According to DFT-r2SCAN, BaMgGa (space group P-62m) has a Ba-5d N(EF) per eV per Ba atom of 0.41, a Ga-4s N(EF) per eV per Ga atom of 0.013 and a Ga-4p N(EF) per eV per Ga atom of 0.72.
At the DFT-r2SCAN level, LaPt2In (space group R-3m) shows a real permittivity ε′ at 633 nm of -2.5 and an imaginary relative permittivity (2nk) at 633 nm of 11.